Calculated properties

Q: What does r2SCAN+U give for ZrTiMoO$_{6}$ in #7?
A: The θ$_{CW}$ is 9.6 K.

Q: What does r²SCAN give for Cu$_{6}$MnTaSe$_{8}$ in #216?
A: The θ$_{CW}$ is -172 K.

Q: What does r2SCAN+U give for CrSbF4 in Pmn21?
A: The θ$_{CW}$ is -117 K.

Q: What does r2SCAN+U+rVV10 give for Na$_{2}$Mn$_{2}$(C$_{2}$O$_{4}$)(SO$_{3}$)$_{2}$·2H$_{2}$O in #15?
A: The θ$_{CW}$ is -17 K.

Task: estimate the r2SCAN+U result for GaCrF$_{5}$ in #15.
Answer: θ$_{CW}$ -4.4 K

Task: estimate the r2SCAN+U+rVV10 result for CsRbCoCl$_{4}$ in #11.
Answer: θ$_{CW}$ -4.4 K

Task: estimate the r2SCAN+U+rVV10 result for TiMnRbCl₆ in C2/c.
Answer: θ$_{CW}$ 1.9 K

Task: estimate the r²SCAN result for CrMo2Se2S4 in R3m.
Answer: θ$_{CW}$ -1420 K

Task: estimate the r2SCAN+U result for CoP4O11 in P21/c.
Answer: θ$_{CW}$ -2.0 K

Q: What does r²SCAN give for FrIrF6 in C2/m?
A: The θ$_{CW}$ is -3.8 K.

Task: estimate the r²SCAN result for Cs$_{3}$KTc$_{2}$O$_{8}$ in #12.
Answer: θ$_{CW}$ 1.9 K

Q: What does r2SCAN+U give for Fr$_{2}$VOF$_{4}$·H$_{2}$O in #15?
A: The θ$_{CW}$ is 0.019 K.

Q: What does r²SCAN give for Cr3FeAl2 in P4mm?
A: The θ$_{CW}$ is -2120 K.

Task: estimate the r²SCAN result for HfCr$_{4}$Al in #216.
Answer: θ$_{CW}$ -3070 K

Q: What does r2SCAN+U give for Sc$_{2}$CrF$_{8}$ in #12?
A: The θ$_{CW}$ is 0.018 K.

Task: estimate the r²SCAN result for Chevrel-phase KMo$_{6}$S$_{8}$.
Answer: θ$_{CW}$ 22 K

Task: estimate the r2SCAN+rVV10 result for Cd$_{3}$MnSe$_{4}$ in #215.
Answer: θ$_{CW}$ -57 K

Task: estimate the r²SCAN result for ZrCr2Al4 in I4/mmm.
Answer: θ$_{CW}$ -1660 K

Q: What does r²SCAN give for La$_{2}$CoAgN in #123?
A: The θ$_{CW}$ is 488 K.

Task: estimate the r²SCAN result for Zn$_{4}$MnS$_{5}$ in #156.
Answer: θ$_{CW}$ -734 K